Calculated properties

With r²SCAN, we obtain for K1 S2 Sn1 (R3̄m, No. 166) a volume of the conventional unit cell (hexagonal axes, 12 atoms) of 306.0 Å³ and a volume per atom of 25.50 Å³.
With PBEsol, we obtain for B1 Hf2 N1 (Cmcm, No. 63) a unit cell volume of 193.3 Å³ and a number of formula units Z of 4.
Calculations on Ge1 Mo1 Ti1 (Pnma, No. 62) with r²SCAN yield a volume of the conventional unit cell (Z = 4) of 189.2 Å³ and a volume per atom of 15.77 Å³.
Calculations on Mg4 O8 Si1 Sn1 (F4̄3m, No. 216) with rigid-ion Morse (force field) yield a conventional cell volume (56 atoms) of 603.1 Å³ and a volume per atom of 10.77 Å³.
Calculations on I6 In1 K2 Tl1 (R3, No. 146) with LDA yield a cell volume (hexagonal axes) of 1225 Å³ and a number of atoms in the cell of 30.
Calculations on C₁₄H₂₁NO₃ (P2₁, No. 4) with r²SCAN+rVV10 yield a cell volume V (Z = 2) of 620.9 Å³.
Calculations on Au1 Ba1 Ge2 Sn1 (I4mm, No. 107) with r²SCAN yield a unit cell volume (Z = 2) of 248.0 Å³ and a volume per atom of 24.80 Å³.
Calculations on Ag7 Cd1 (Fm3̄m, No. 225) with HSE06 yield a volume of the unit cell (32 atoms) of 577.2 Å³.